Calculated properties

GdISi in P-3m1, Mössbauer hyperfine parameters of 155Gd
functional: r2SCAN+rVV10
isomer shift δ at the Gd site referred to a source embedded in SmPd3: 0.64 mm/s
quadrupole coupling eQV_zz at the Gd site: -1.78 mm/s
principal EFG component V_zz at the Gd site: -4.04 ×10²¹ V/m²
Gd-site field-gradient asymmetry parameter: 0.00

GdScSi in I4/mmm, Mössbauer hyperfine parameters of 155Gd
functional: r²SCAN
isomer shift δ at the Gd site referred to a source embedded in SmPd3: 0.43 mm/s
quadrupole coupling eQV_zz at the Gd site: -1.91 mm/s
principal EFG component V_zz at the Gd site: -4.34 ×10²¹ V/m²
Gd-site field-gradient asymmetry parameter: 0.00

Cr2CsGdO8 in P-3m1, Mössbauer hyperfine parameters of 155Gd
functional: r²SCAN
isomer shift δ at the Gd site referred to a source embedded in SmPd3: 0.53 mm/s
quadrupole coupling eQV_zz at the Gd site: -3.81 mm/s
principal EFG component V_zz at the Gd site: -8.66 ×10²¹ V/m²
Gd-site field-gradient asymmetry parameter: 0.00

GdPo in P-6m2, 155Gd Mössbauer spectrum
functional: r2SCAN+rVV10
isomer shift δ at the Gd site referred to a source embedded in SmPd3: 0.61 mm/s
quadrupole coupling eQV_zz at the Gd site: -1.22 mm/s
principal EFG component V_zz at the Gd site: -2.77 ×10²¹ V/m²
Gd-site field-gradient asymmetry parameter: 0.00

CaGdCuS3 in Cmcm, 155Gd Mössbauer spectrum
functional: r²SCAN
isomer shift δ at the Gd site referred to a source embedded in SmPd3: 0.54 mm/s
quadrupole coupling eQV_zz at the Gd site: 2.30 mm/s
principal EFG component V_zz at the Gd site: 5.22 ×10²¹ V/m²
Gd-site field-gradient asymmetry parameter: 0.23

Cr2GdNaO8 in I-4m2, Mössbauer hyperfine parameters of 155Gd
functional: r²SCAN
isomer shift δ at the Gd site referred to a source embedded in SmPd3: 0.63 mm/s
quadrupole coupling eQV_zz at the Gd site: 1.20 mm/s
principal EFG component V_zz at the Gd site: 2.72 ×10²¹ V/m²
Gd-site field-gradient asymmetry parameter: 0.00

GdMg2MnH8 in P-3m1, 155Gd Mössbauer spectrum
functional: r²SCAN
isomer shift δ at the Gd site referred to a source embedded in SmPd3: 0.63 mm/s
quadrupole coupling eQV_zz at the Gd site: -14.21 mm/s
principal EFG component V_zz at the Gd site: -32.3 ×10²¹ V/m²
Gd-site field-gradient asymmetry parameter: 0.00